{"compound": "TlCuIn2Se4", "space_group": "R3m", "method": "r2SCAN", "volume of the conventional unit cell (hexagonal axes) [Å³]": 595.7, "number of atoms in the cell": 24, "volume per atom [Å³]": 24.82}
{"compound": "WPO5F", "space_group": "P21/c", "method": "HSE06+D3", "volume of the unit cell [Å³]": 430.7, "number of atoms in the cell": 32}
{"compound": "rock salt InN", "method": "rVV10", "unit-cell volume (8 atoms) [Å³]": 105.8}
{"compound": "ordered Mg0.5Zn0.5O", "space_group": "Cm", "method": "rigid-ion Morse (force field)", "cell volume (24 atoms) [Å³]": 285.2, "volume per atom [Å³]": 11.88}
{"compound": "LaPd2PtAuAg", "space_group": "Cm", "method": "PET-MAD-S 1.6 (machine-learned potential)", "unit cell volume (12 atoms) [Å³]": 229.3, "volume per atom [Å³]": 19.11}
{"compound": "α-AgVO3", "space_group": "C2/c", "method": "r2SCAN+rVV10", "cell volume (40 atoms) [Å³]": 542.8}
{"compound": "FrFeSn2O6", "space_group": "Cm", "method": "r2SCAN+U", "cell volume (20 atoms) [Å³]": 374.8}
{"compound": "Ca4Sc3N5", "space_group": "P-3m1", "method": "r2SCAN", "unit-cell volume [Å³]": 199.7, "number of atoms in the cell": 12}
{"compound": "Ga2Al4PAs5", "space_group": "P3m1", "method": "PBEsol+D3(BJ)", "unit cell volume [Å³]": 263.5, "number of formula units Z": 1, "volume per atom [Å³]": 21.96}
{"compound": "WIr2Rh", "space_group": "Cmcm", "method": "PBEsol", "cell volume V [Å³]": 226.4, "number of formula units Z": 4}
{"compound": "TiNbC2", "space_group": "P4/mmm", "method": "PBEsol", "unit-cell volume [Å³]": 41.99, "number of formula units Z": 1, "volume per atom [Å³]": 10.50}
{"compound": "Sn2Si2CGe3", "space_group": "Amm2", "method": "SevenNet-l3i5 (machine-learned potential)", "remark": "doubtful: it relaxed to a cell whose proportions differ from the given one's by over 8%", "conventional cell volume (Z = 2) [Å³]": 352.4, "volume per atom [Å³]": 22.03}
{"compound": "TaMnCu6", "space_group": "P4/mmm", "method": "PBEsol", "volume of the unit cell [Å³]": 100.7, "number of atoms in the cell": 8}
{"compound": "ordered PbSnSTe0.25Se0.75", "space_group": "R3m", "method": "PBEsol", "unit cell volume (hexagonal axes) [Å³]": 1267, "number of atoms in the cell": 48}
{"compound": "RbLaO2", "space_group": "R-3m", "method": "r2SCANh", "unit cell volume (hexagonal axes) [Å³]": 236.2, "number of formula units Z": 3}
{"compound": "manganochromite (MnCr2O4)", "method": "r2SCAN+U", "cell volume (Z = 8) [Å³]": 603.1}
{"compound": "PbSiO3", "space_group": "Pm-3m", "method": "revPBE", "unit cell volume [Å³]": 53.93, "number of atoms in the cell": 5, "volume per atom [Å³]": 10.79}
{"compound": "Li11ScZr4Nb4Te8O48", "space_group": "P1", "method": "r2SCANh", "conventional cell volume (Z = 1) [Å³]": 854.2, "volume per atom [Å³]": 11.24}
{"compound": "BaCdBiF", "space_group": "P4/nmm", "method": "SOGGA", "unit-cell volume (8 atoms) [Å³]": 203.4}
{"compound": "B1 HfN", "method": "r2SCAN", "unit cell volume [Å³]": 91.82, "number of formula units Z": 4}
{"compound": "MoBe4Si", "space_group": "F-43m", "method": "r2SCAN", "cell volume [Å³]": 232.8, "number of atoms in the cell": 24}
{"compound": "MgYNO", "space_group": "P4/mmm", "method": "MACE-MPA-0 (machine-learned potential)", "unit cell volume [Å³]": 50.92, "number of formula units Z": 1}
{"compound": "BaUSi2O8", "space_group": "Cmcm", "method": "r2SCAN+rVV10", "conventional cell volume (48 atoms) [Å³]": 704.6}
{"compound": "rock-salt ScN", "space_group": "Fm-3m", "method": "PBEsol", "unit-cell volume [Å³]": 89.03, "number of formula units Z": 4}